Calculated properties

crystal & symmetry & system & theory & remark & result \\
\hline
Sn$_4$RhNi$_3$Sr$_2$ & P$\bar{4}$m2, No. 115 & - & r2SCAN meta-GGA & - & colour parameter L* 78; colour parameter a* 1; yellowness (b*) 10; colour coordinate C* (CIELAB) 10 \\
Sc$_2$SeP & R$\bar{3}$m, No. 166 & - & r2SCAN meta-GGA & - & density ρ 4.232 g/cc; nearest-neighbor distance averaged over all atoms 2.655 angstrom; a 3.789 angstrom; unit cell dimension c 18.92 angstrom; average P-site bond length (6 nearest neighbors) 2.611 angstrom \\
VTaC$_2$ & R$\bar{3}$m, No. 166 & - & r2SCAN meta-GGA & The state that began with all its spins parallel has lost its moments, and lies 11 meV per spin above this order in r2SCAN, which is far less than parallel spins do in the model. So its spins don't follow the model, and none of these values can be relied on & mean V spin moment together with the spin it induces in its surroundings 0.57 μ_B \\
C$_{18}$H$_{13}$ClN$_2$O & P$\bar{1}$, No. 2 & - & r2SCAN+rVV10 & - & C 2p orbital occupancy per atom 2.8; occupied C 2p band center relative to the valence band maximum -4.90 eV; H 1s orbital occupancy per atom 0.7; occupied H 1s band center relative to the valence band maximum -5.67 eV; O 2p orbital occupancy per atom 4.6; occupied O 2p band center relative to the valence band maximum -3.23 eV \\
Al$_{20}$Ti$_2$Y & Fd$\bar{3}$m, No. 227 & - & r2SCAN meta-GGA & - & rigidity modulus 63.1 GPa; elastic modulus 155 GPa; Poisson ratio 0.23; density ρ 3.11 g/cc; bulk modulus 94.8 GPa; universal elastic anisotropy (A$_U$) 0.16 \\
GaCoLa$_2$O$_6$ & R$\bar{3}$, No. 148 & - & r2SCAN meta-GGA & - & E$_f$ -2.77 eV atom⁻¹ \\
ZnMnZr$_2$ & P4/mmm, No. 123 & - & r2SCAN meta-GGA & - & imaginary part of the interband dielectric function at 3 eV 15; imaginary part of the interband dielectric function at 5 eV 8.9 \\
Ba$_2$SiSe$_2$S$_2$ & P2$_1$/m, No. 11 & - & r2SCAN+rVV10 & - & V$_{zz}$(Si) -1.10 ×10²¹ V/m²; asymmetry parameter of the electric field gradient at Si 0.97; V$_{zz}$(S) 9.34 ×10²¹ V/m²; asymmetry parameter of the electric field gradient at S 0.06; modulus of the sulfur nuclear quadrupole coupling e²Qq/h 15.7 MHz; max. NQR freq. (S) 7.84 MHz \\
In$_2$AgCaBr$_5$ & Cmc2$_1$, No. 36 & - & r2SCAN+rVV10 & - & mean atomic volume 30.6 Å^3/atom \\
4H-silicon carbide & - & Mg incorporated on the Si sublattice adjacent to Al incorporated on the Si sublattice & HSE06 hybrid DFT & - & μ$_{spin}$(q = -2) 1 μ_B; μ$_{spin}$(q = -3) 0 μ_B \\
CaHf3N4 & Pm-3m & - & r2SCAN meta-GGA & - & total magnetic moment per atom 0.00 μB/atom \\
Cs2Ce2Se5 & Cmce & - & r2SCAN+rVV10 shifted to the HSE06 gap & - & refractive index along the a axis at 589 nm 2.90; refractive index n$_b$ at 589 nm 2.63; refractive index n$_c$ at 589 nm 2.64 \\